r2SCAN+rVV10 with HSE06 band edges gives cubic BaSnO₃(110) covered by orthorhombic BaZnF₄(010) a valence band offset of the film with respect to the substrate of -2.28 eV and a conduction band offset of the film with respect to the substrate of 2.30 eV. r2SCAN+D3 predicts that CsMnBr₃ (space group P6₃/mmc, hexagonal) has an orientation-averaged shear modulus G of 8.19 GPa, an orientation-averaged Young's modulus of 21.2 GPa, a ν_iso of 0.295, an elastic stiffness constant C11 of 31.9 GPa, an elastic stiffness constant C12 of 10.9 GPa and an elastic stiffness constant C13 of 6.5 GPa.